We ran GGA-PBEsol on Ta2VB6 (P6/mmm) and found that its net moment is 0.00 μB/formula unit.
We ran r²SCAN on Li3NbO4 (P63mc) and found that its net magnetic moment is 0.00 μB/formula unit.